{"compound": "Ba8In8O19", "space_group": "Cm", "system": "N on O's site, site 4b at 0.22 0.11 0.26", "method": "r²SCAN with HSE06 band edges", "(−/0) thermodynamic transition level above the valence band edge [eV]": 1.36, "(−/0) thermodynamic transition level below the conduction band edge [eV]": 1.15}
{"compound": "La2Y3Ni2", "space_group": "C2/m", "system": "(001)-oriented surface, top layer Y, then Ni", "method": "r²SCAN", "change in distance of the outermost Y atoms from the slab midplane on relaxation [Å]": -0.30}